Within r²SCAN, Be3 Co1 S4 (space group P-43m, No. 215) is found to have a volume of the unit cell (8 atoms) of 123.7 Å³.
As2 In4 N1 P1 (space group Cm, No. 8) was studied in GGA-PBE, where its cell volume equals 797.6 Å³ and its number of formula units Z equals 4.
Within r²SCAN, Hf1 Sb1 Sr1 (space group I4/mmm, No. 139) is found to have a cell volume of 351.5 Å³ and a number of atoms in the cell of 12.
Within AFQMC, zinc-blende ZnS (space group F-43m, No. 216) is found to have a cell volume of 156.8 Å³ and a number of atoms in the cell of 8.
Within GFN1-xTB (tight binding), SnSi7 (space group I-42m) is found to have a unit cell volume of 366.6 Å³ and a number of formula units Z of 2.
Within SCAN, ZnWO4 (space group P2/c) is found to have a cell volume (12 atoms) of 130.4 Å³.
Within GGA-PBE, Ga2 In1 P3 (space group P6<sub>3</sub>mc, No. 186) is found to have a cell volume V of 272.2 Å³ and a number of formula units Z of 2.
Cu3 Hf1 S2 Se2 (space group Cmm2, No. 35) was studied in AM05, where its volume of the conventional unit cell equals 345.2 Å³, its number of atoms in the cell equals 16 and its volume per atom equals 21.58 Å³.
Within GGA-PBEsol, calcium magnesium oxide (CaMgO<sub>2</sub>) (space group P3<sub>1</sub>21, No. 152) is found to have a cell volume V (Z = 3) of 165.4 Å³.
Al1 Cu1 (space group P4<sub>2</sub>/mmc, No. 131) was studied in HSE, where its volume of the conventional unit cell (8 atoms) equals 109.2 Å³ and its volume per atom equals 13.65 Å³.
Within HSE, SrZnPF (space group P4/nmm) is found to have a unit cell volume (8 atoms) of 147.3 Å³.
As1 Mo1 Na1 (space group P2<sub>1</sub>/m, No. 11) was studied in r²SCAN+rVV10, where its unit-cell volume equals 369.7 Å³, its number of formula units Z equals 6 and its volume per atom equals 20.54 Å³.
Cd2 Hg2 S1 Se3 (space group R3m, No. 160) was studied in BEEF-vdW, where its unit cell volume (hexagonal axes) equals 725.1 Å³ and its number of atoms in the cell equals 24.
Ag1 Cs2 F6 Lu1 (space group Fm-3m, No. 225) was studied in r²SCAN, where its volume of the unit cell (Z = 4) equals 768.8 Å³ and its volume per atom equals 19.22 Å³.
Au1 Si3 Sr1 (space group I4mm, No. 107) was studied in SCAN, where its unit-cell volume (10 atoms) equals 189.0 Å³ and its volume per atom equals 18.90 Å³.
Within r²SCAN, Ge1 Ir1 Ru3 Si3 (space group R3, No. 146) is found to have a cell volume (hexagonal axes, 24 atoms) of 323.8 Å³ and a volume per atom of 13.49 Å³.
As1 Fe1 N1 Th1 (space group P4/nmm, No. 129) was studied in BEEF-vdW, where its volume of the unit cell equals 143.5 Å³ and its number of formula units Z equals 2.
Within LDA, Ba1 Hf2 O6 Pb1 (space group Imm2, No. 44) is found to have a unit-cell volume of 274.1 Å³ and a number of formula units Z of 2.
Cl6 Hg2 Mg1 (space group C2/m, No. 12) was studied in rVV10, where its unit cell volume equals 452.0 Å³ and its number of formula units Z equals 2.
Within r²SCAN, Ni1 Pd5 Zn2 (space group Pbam, No. 55) is found to have a conventional cell volume of 225.1 Å³, a number of formula units Z of 2 and a volume per atom of 14.07 Å³.
8H-silicon carbide was studied in MACE-MPA-0 (machine-learned potential), where its volume of the unit cell (Z = 8) equals 169.0 Å³.
Zr3CuZn2 (space group P4mm) was studied in LDA (remark: doubtful: it relaxed to a cell whose proportions differ from the given one's by over 8%), where its cell volume equals 100.5 Å³, its number of formula units Z equals 1 and its volume per atom equals 16.76 Å³.
Within r²SCAN, Ga1 In1 Li2 Y4 (space group R-3m, No. 166) is found to have a unit cell volume (hexagonal axes) of 592.3 Å³ and a number of formula units Z of 3.
Within r²SCAN, B1 Gd1 Ir5 Mg3 (space group P2/m, No. 10) is found to have a unit cell volume (20 atoms) of 304.0 Å³.